At the rSCAN level, Hf2ZrPt (P4/mmm) shows a unit-cell volume (4 atoms) of 80.11 Å³ and a volume per atom of 20.03 Å³.
According to vdW-DF3-opt2, Al3GaN3P (Amm2) has a unit-cell volume (Z = 2) of 207.1 Å³.